## TaIr2Cu [I4/mmm]
r2SCAN results
formation energy per atom: -0.5 eV/atom

## Zr2Nb3CrN6 [P3m1, No. 156], FM
HSE06 results
remark: doubtful: it includes the strain energy of another functional's geometry
formation energy per atom: -1.2 eV/atom

## C2H8N10O2 [P21/c, No. 14]
r2SCAN+rVV10 results
formation energy per atom: -0.1 eV/atom

## Ba12SrO6(O2)7 [I4mm]
r2SCAN results
formation energy per atom: -2.3 eV/atom

## Co2Al2S5 [R3m, No. 160]
r2SCAN+rVV10 results
formation energy per atom: -0.9 eV/atom

## CsCuBr2Cl [I4/mmm, No. 139]
r2SCAN+rVV10 results
formation energy per atom: -1.2 eV/atom

## YNiCuCd [R3m]
PBEsol results
formation energy per atom: -0.2 eV/atom

## V3CdN2 [P63/mmc, No. 194]
HSE06 results
remark: doubtful: it includes the strain energy of another functional's geometry
formation energy per atom: -0.8 eV/atom